DFT results

## Mg14CoVO16 (Pmmm)
DFT-r2SCAN results
Neel temperature: 94 K
mean field temperature: 229 K
Curie Weiss temperature: -200 K
magnon bandwidth: 44 meV
fastest magnon speed: 23 km/s

## BGaMn (Cmmm)
DFT-r2SCAN results
remark: With all its spins parallel, the crystal lies 8.3 meV per spin above this order in r2SCAN, which is far less than in the model. So its spins don't follow the model, and none of these values can be relied on
Neel temperature: 806 K
mean field temperature: 1250 K
Curie Weiss temperature: 1070 K
magnon bandwidth: 475 meV

## Co2ZnGa (I4/mmm)
DFT-r2SCAN results
remark: With all its spins parallel, the crystal lies 31 meV per spin above this order in r2SCAN, which is far less than in the model. So its spins don't follow the model, and none of these values can be relied on
Neel temperature: 259 K
mean field temperature: 490 K
Curie Weiss temperature: -817 K
magnon bandwidth: 438 meV

## Li2NiO4Pb (Imma)
r2SCAN+U results
Neel temperature: 17 K
mean field temperature: 28 K
Curie Weiss temperature: 5.3 K
magnon bandwidth: 14 meV
fastest magnon speed: 1.9 km/s
slowest magnon speed: 1.1 km/s

## xanthiosite (Ni3(AsO4)2) (P21/c)
r2SCAN+U results
Neel temperature: 19 K
mean field temperature: 36 K
Curie Weiss temperature: -29 K

## FeVO4 (I-4)
r2SCAN+U results
Neel temperature: 18 K
mean field temperature: 40 K
Curie Weiss temperature: -111 K
magnon bandwidth: 7.8 meV
fastest magnon speed: 4.8 km/s
slowest magnon speed: 0.84 km/s
experiment: FeVO4 (P-1): Néel temperature = 22 K (Mössbauer)

## Cl6CsFe2 (C2)
r2SCAN+U+rVV10 results
Neel temperature: 18 K
mean field temperature: 67 K
Curie Weiss temperature: -61 K
magnon bandwidth: 8.8 meV
fastest magnon speed: 3.0 km/s
slowest magnon speed: 0.83 km/s

## V2IrGa (Immm)
DFT-r2SCAN results
remark: The state that began with all its spins parallel has lost its moments, and lies 22 meV per spin above this order in r2SCAN, which is far less than parallel spins do in the model. So its spins don't follow the model, and none of these values can be relied on
Neel temperature: 596 K
mean field temperature: 940 K
Curie Weiss temperature: -1020 K
magnon bandwidth: 587 meV

## niobium(IV) fluoride (I4/mmm)
r2SCAN+rVV10 results
Neel temperature: 131 K
mean field temperature: 350 K
Curie Weiss temperature: -400 K
magnon bandwidth: 186 meV
fastest magnon speed: 75 km/s

## Li2MnNiO8P2 (P2_1/m)
r2SCAN+U results
Neel temperature: 36 K
mean field temperature: 53 K
Curie Weiss temperature: -40 K
magnon bandwidth: 14 meV
fastest magnon speed: 2.4 km/s
slowest magnon speed: 1.5 km/s

## CrMgO5P (C2/c)
r2SCAN+U results
Neel temperature: 32 K
mean field temperature: 95 K
Curie Weiss temperature: -96 K
magnon bandwidth: 16 meV
fastest magnon speed: 8.2 km/s
slowest magnon speed: 2.3 km/s